Computed values

compound	space group	case	functional	remark	result
CuInSiS4	I-4	Mg on Cu's site, in the growth that favours it most	r2SCAN with HSE06 band edges	-	energy of formation for net charge +1 with the electron chemical potential at the VBM -0.92 eV; energy of formation for net charge -1 with the electron chemical potential at the VBM 4.04 eV
iridium(III) fluoride	R-3c	vanadium dopant on an Ir site, in the growth that favours it most	r2SCAN with HSE06 band edges	further charges may be stable	energy of formation for net charge -1 with the electron chemical potential at the VBM 2.84 eV
NdGa3(BO3)4	R32	F on O's site, site 9e at 0.85 0 0.5, in the growth that favours it most	r2SCAN with HSE06 band edges	further charges may be stable	energy of formation for net charge +1 with the electron chemical potential at the VBM -2.42 eV; energy of formation for net charge 0 with the electron chemical potential at the VBM 3.41 eV; energy of formation for net charge -1 with the electron chemical potential at the VBM 7.82 eV
Ag2 Ge1 S4 Sn1	Pmn21	Vac_Ag, in the growth that favours it most	r2SCAN with HSE06 band edges	-	energy of formation for net charge +1 with the electron chemical potential at the VBM 1.85 eV; energy of formation for net charge 0 with the electron chemical potential at the VBM 1.22 eV; energy of formation for net charge -1 with the electron chemical potential at the VBM 1.26 eV
LiPrO2	P21/c	O vacancy, site 4e at 0.07 0.63 0.8, in the growth that favours it most	r2SCAN with HSE06 band edges	-	energy of formation for net charge +2 with the electron chemical potential at the VBM -5.82 eV; energy of formation for net charge +1 with the electron chemical potential at the VBM -2.98 eV; energy of formation for net charge 0 with the electron chemical potential at the VBM 0.83 eV; energy of formation for net charge -1 with the electron chemical potential at the VBM 5.44 eV; energy of formation for net charge -2 with the electron chemical potential at the VBM 10.86 eV
Li1 Se2 Tb1	R-3m	Vac_Li, in the growth that favours it most	r2SCAN with HSE06 band edges	further charges may be stable	energy of formation for net charge 0 with the electron chemical potential at the VBM 1.25 eV; energy of formation for net charge -1 with the electron chemical potential at the VBM 1.28 eV
Ca4 O9 Ta2	P21/c	N_O, site 4e at 0.48 0.21 0.22, in the growth that favours it most	r2SCAN with HSE06 band edges	further charges may be stable	energy of formation for net charge +3 with the electron chemical potential at the VBM -3.33 eV; energy of formation for net charge +2 with the electron chemical potential at the VBM -2.12 eV; energy of formation for net charge 0 with the electron chemical potential at the VBM 2.04 eV; energy of formation for net charge -1 with the electron chemical potential at the VBM 4.26 eV
O1 Te1 Zr1	P4/nmm	Te_O, in the growth that favours it most	r2SCAN+rVV10 with HSE06 band edges	further charges may be stable	energy of formation for net charge 0 with the electron chemical potential at the VBM 5.54 eV
antiperovskite Sr3SnO	Pm-3m	Cl_O, in the growth that favours it most	r2SCAN+rVV10 with HSE06 band edges	further charges may be stable	energy of formation for net charge +1 with the electron chemical potential at the VBM 1.09 eV; energy of formation for net charge 0 with the electron chemical potential at the VBM 1.25 eV
cadmium silicon diphosphide chalcopyrite	-	P_Cd, in the growth that favours it most	r2SCAN with HSE06 band edges	-	energy of formation for net charge -3 with the electron chemical potential at the VBM 8.17 eV
Ga4 Hg1 P4 Se1	R3m	Mg_Ga, site 3a at 0 0 0.59, in the growth that favours it most	r2SCAN with HSE06 band edges	-	energy of formation for net charge 0 with the electron chemical potential at the VBM 1.57 eV; energy of formation for net charge -1 with the electron chemical potential at the VBM 1.63 eV
rock-salt barium monosulfide	Fm-3m	Y_Ba, in the growth that favours it most	r2SCAN+rVV10 with HSE06 band edges	-	energy of formation for net charge +1 with the electron chemical potential at the VBM -2.56 eV; energy of formation for net charge 0 with the electron chemical potential at the VBM 0.52 eV